Fe2BNS2 [Pma2] by PBEsol -> unit cell volume 344.9 Å³, number of atoms in the cell 24, volume per atom 14.37 Å³
Hf2BiAs [P63/mmc] by r2SCAN -> unit cell volume (8 atoms) 179.2 Å³
Hf4C3N [Pm-3m] by PBEsol -> unit cell volume (8 atoms) 96.18 Å³
ZnCd5S5Se [P31m] by PBEsol -> unit cell volume (12 atoms) 290.9 Å³
V [Fd-3m] by PBEsol -> unit cell volume 319.8 Å³, number of atoms in the cell 24
cubic NiO by r2SCAN -> unit cell volume 72.16 Å³, number of formula units Z 4
Sn2Sr3O7 [I4/mmm] by r2SCAN -> unit cell volume 341.3 Å³, number of formula units Z 2
VUF6 [Fm-3m] by r²SCAN+U -> unit cell volume 615.4 Å³, number of atoms in the cell 32